DFT results

crystal  symmetry  theory  remark  hole mass (harmonic mean over directions) [m_e]
ordered Ga2SnTe0.5S0.5  I-4, No. 82  TM  doubtful: the gap is so narrow that the bands may be inverted  0.076